trigonal BaCaHg2Al2 in #164 / PBEsol / cell volume: 156.1 Å³ / number of formula units Z: 1 / volume per atom: 26.02 Å³
rhombohedral KSnBr5 in #155 / r2SCAN+rVV10 / cell volume (hexagonal axes, Z = 3): 690.9 Å³ / volume per atom: 32.90 Å³
orthorhombic Sr2As2S5 in #29 / r2SCAN+rVV10 / cell volume: 1738 Å³ / number of atoms in the cell: 72
K2BaFe6O11 in P4bm / r2SCAN / cell volume: 622.4 Å³ / number of atoms in the cell: 40 / volume per atom: 15.56 Å³
tetragonal cadmium diarsenide in #98 / r2SCAN+rVV10 / cell volume (12 atoms): 298.8 Å³
monoclinic Te4Bi3AsSe2 in #8 / optB86b-vdW / cell volume (20 atoms): 624.6 Å³
orthorhombic AlB3N2As2 in #25 / rVV10 / cell volume (8 atoms): 115.7 Å³
monoclinic Hg3CdSeSTe2 in #6 / PBEsol / cell volume: 491.3 Å³ / number of formula units Z: 2 / volume per atom: 30.71 Å³
rhombohedral Hf2GaN in #166 / PBEsol / cell volume (hexagonal axes, Z = 3): 181.4 Å³
orthorhombic cobalt monoboride in #62 / r2SCAN / cell volume (8 atoms): 60.43 Å³ / volume per atom: 7.554 Å³
orthorhombic Cu2HgSnSe2S2 in #42 / HSE06 / cell volume: 742.5 Å³ / number of atoms in the cell: 32
hexagonal ordered Mg0.5Cd0.5Se in #187 / LDA / cell volume (4 atoms): 101.9 Å³ / volume per atom: 25.46 Å³
monoclinic Be2ZnSe3 in #9 / PET-OMAD-S+D3(BJ) (machine-learned potential) / cell volume: 430.7 Å³ / number of atoms in the cell: 24
olivine cadmium orthogermanate / r2SCAN+rVV10 / cell volume: 380.2 Å³ / number of atoms in the cell: 28
orthorhombic BaW2O6(TeO3) in #62 / HSEsol / cell volume (Z = 4): 750.9 Å³
tetragonal NbFeC in #129 / r2SCAN / cell volume (6 atoms): 70.62 Å³ / volume per atom: 11.77 Å³
ThO2 in Fm-3m / PBEsol / cell volume: 172.0 Å³ / number of formula units Z: 4
orthorhombic bismuth metasilicate in #36 / r2SCAN / cell volume: 446.7 Å³ / number of formula units Z: 4
monoclinic MgZnNiPtS4 in #7 / r2SCAN+rVV10 / cell volume (16 atoms): 279.8 Å³
Pd3AgCu2 in P4/mmm / SG4 / cell volume: 83.24 Å³ / number of atoms in the cell: 6 / volume per atom: 13.87 Å³
tetragonal Ca4BiTe2Br in #139 / PBEsol / cell volume (Z = 2): 496.0 Å³
orthorhombic Sc2NiPtPd2ZnCd in #24 / PBEsol / cell volume (Z = 4): 496.7 Å³
trigonal WHfS3Se in #156 / rev-vdW-DF2 / cell volume: 123.9 Å³ / number of atoms in the cell: 6
monoclinic KGeVS3 in #11 / r2SCAN / cell volume (Z = 2): 273.8 Å³